monoclinic BaSn₃Sb₂ (C2/m, #12) was studied in r²SCAN+rVV10, where its energy above hull equals 79 meV/atom, its cohesive energy equals 3.41 eV/atom, its states at Fermi level equals 0.38 per eV per atom, its unenhanced Sommerfeld coefficient equals 5.34 mJ/(mol K²), its density equals 6.38 g/cm³ and its formation energy with spin-orbit coupling equals -0.375 eV/atom.